r2SCAN meta-GGA predicts that IrPb2F8 (#12) has a calculated minimum direct band gap of 0.53 eV.